Simulation summary

crystal; space group; case; theory; remark; result
NbRb2Cl6; Fm-3m; -; PBEsol+DMFT; -; "maximum dynamically screened moment of a d shell in the paramagnetic state 0.914 μB; max. d-shell μ_inst 1.591 μB"
Bi2ZnBa2; Ibam; (110)-oriented surface, top layer Ba, then Bi, from the bulk band edges; r²SCAN+rVV10; -; E_vac − E_CBM 2.21 eV
zinc selenide (110)/VIr3 interface; -; -; r²SCAN with HSE06 band edges; this method failed its lab check; "φBn 0.61 eV; φBp 1.68 eV"
V8MgO20; Pm; -; r²SCAN+U+rVV10; -; charge-current spin polarization Pj 100 %
rhombohedral Sb2Se3; R-3m; -; optB86b-vdW; -; interlayer slip barrier per unit area 3.60 meV/Å²
Ni3Sn; I4/mmm; -; r²SCAN+rVV10; -; "N(E) within ~0.2 eV of EF 0.604 states/eV per atom; Fermi-surface average of vF 4.180 10⁵ m/s"
BaS3; Aea2; -; DFT (r2SCAN); -; static dielectric constant 9.3
IrCuSiS4; Imma; temperature: 600 K; DFT (r2SCAN); -; "frequency at which the normalised accumulated lattice thermal conductivity reaches 50% 55 cm^-1; frequency at which the normalised accumulated lattice thermal conductivity reaches 90% 159 cm^-1"